Simulation summary

| crystal | symmetry | method | result | experiment |
|---|---|---|---|---|
| Li2BaNb2O7 (lithium barium niobium oxide) | C2/m | DFT (r2SCAN) | ΔE(VB1–VB2) 0.00 eV | - |
| C8H20I4N2Pb | P21/c | r2SCAN+rVV10 | ρ 3.04 g/cm³ | - |
| hexagonal AlN(0001)B/cubic GaN(111)A heterojunction | - | r2SCAN+rVV10 with HSE06 band edges | valence band discontinuity ΔEv (positive if higher in AlN) -1.30 eV; conduction band discontinuity ΔEc (positive if higher in AlN) 1.34 eV | the interface of AlN with GaN: valence band offset = 0.67 eV (GaN's edge is the higher, approximately corrected for piezoelectric fields, XPS), conduction band offset = 1.8 eV (in size, approximate value) |
| Tl4Mg3Cl10 (thallium magnesium chloride) | I4/mmm | r2SCAN+rVV10 | ΔE(VB1–VB2) 0.00 eV | - |